According to PBE, Ta2NbPO10 [Pm] has a hole mass (harmonic mean over directions) of 1.945 m_e.
According to PBE, tetragonal InAlP$_{2}$ [P$\bar{4}$m2, #115] (lattice parameters set to GaAlP$_{2}$ values) has a hole mass (harmonic mean over directions) of 0.290 m_e.
According to PBE, orthorhombic In$_{2}$Ga$_{4}$AlAs$_{7}$ [Imm2, #44] (remark: doubtful: the gap is so narrow that the bands may be inverted) has a hole mass (harmonic mean over directions) of 0.057 m_e.
At the PBEsol level, orthorhombic Ga$_{3}$AlAs$_{4}$ [Amm2, #38] (P = 1.5 GPa) shows a hole mass (harmonic mean over directions) of 0.118 m_e.